| compound | space group | theory | result |
|---|---|---|---|
| InB3N4 | P-43m | DFT-r2SCAN | conventional cell volume 64.25 Å³; number of atoms in the cell 8; volume per atom 8.031 Å³ |
| Rb4Sr4AsPBi2 | I4mm | r2SCAN+SOC | conventional cell volume 1035 Å³; number of formula units Z 2 |
| BaCuInF7 | P21/c | r2SCAN+U | conventional cell volume (Z = 4) 567.2 Å³ |
| tetragonal cesium potassium rubidium telluride Cs2KRbTe2 | No. 115 | r2SCAN+rVV10 | conventional cell volume 320.4 Å³; number of formula units Z 1 |
| monoclinic ordered Cd0.5Hg0.5S0.25Se0.75 | No. 6 | DFT-r2SCAN | conventional cell volume (8 atoms) 226.5 Å³; volume per atom 28.31 Å³ |
| rhombohedral C1 O1 Se1 | No. 160 | SevenNet-l3i5+D3(BJ) (machine-learned potential) | conventional cell volume (hexagonal axes) 239.0 Å³; number of atoms in the cell 9 |
| rutile GeO2 | - | vdW-DF-C09 | conventional cell volume 58.28 Å³; number of formula units Z 2 |
| monoclinic As1 Fe1 Ni1 O5 | No. 12 | r2SCAN+U | conventional cell volume (Z = 4) 406.1 Å³ |
| cubic cesium niobium nitride CsNbN2 | No. 227 | DFT-r2SCAN | conventional cell volume (32 atoms) 703.4 Å³ |
| In2GaAlO6 | R3 | DFT-PBE | conventional cell volume (hexagonal axes, 30 atoms) 336.7 Å³ |
| monoclinic copper gallium tungsten oxide CuGaW2O8 | No. 3 | DFT-PBE | conventional cell volume 133.5 Å³; number of atoms in the cell 12 |
| monoclinic Ge6 Si5 Sn1 | No. 5 | DFT-r2SCAN | conventional cell volume (Z = 2) 537.2 Å³; volume per atom 22.38 Å³ |
| monoclinic B4 C1 | No. 8 | RPBE | conventional cell volume 221.7 Å³; number of atoms in the cell 30; volume per atom 7.390 Å³ |
| trigonal As1 Ga2 In4 Sb5 | No. 156 | PET-OMat-S (machine-learned potential) | conventional cell volume (Z = 1) 398.5 Å³; volume per atom 33.21 Å³ |
| cubic P1 Rb3 Te4 | No. 217 | DFT-r2SCAN | conventional cell volume 678.5 Å³; number of formula units Z 2 |
| monoclinic As2 N1 Ni2 Sr2 | No. 12 | DFT-r2SCAN | conventional cell volume 264.2 Å³; number of formula units Z 2 |
| orthorhombic intermetallic PdNi2AgIn2 | No. 65 | HSE03 | conventional cell volume (12 atoms) 216.4 Å³; volume per atom 18.03 Å³ |
| rhombohedral cerium protactinium oxide CePa2O7 | No. 166 | r2SCAN+U | conventional cell volume (hexagonal axes) 406.2 Å³; number of formula units Z 3 |
| Rb2Mg5Sn3 | I4/mmm | DFT (LDA) | conventional cell volume 565.5 Å³; number of formula units Z 2 |
| tetragonal C1 N1 Nb1 Zr1 | No. 123 | PET-MAD-S 1.6 (machine-learned potential) | conventional cell volume (Z = 1) 47.28 Å³ |
| trigonal intermetallic Ti2TaWCo8 | No. 156 | MACE-MPA-0 (machine-learned potential) | conventional cell volume 149.1 Å³; number of atoms in the cell 12; volume per atom 12.42 Å³ |
| triclinic Ga2 O3 Si1 | No. 1 | DFT-r2SCAN | conventional cell volume (78 atoms) 1132 Å³; volume per atom 14.51 Å³ |
| cubic titanium cobalt boride Ti2Co21B6 | No. 225 | DFT-r2SCAN | conventional cell volume 1131 Å³; number of formula units Z 4 |
| cubic beryllium zinc selenide Be3ZnSe4 | No. 215 | optB88-vdW | conventional cell volume (8 atoms) 150.7 Å³ |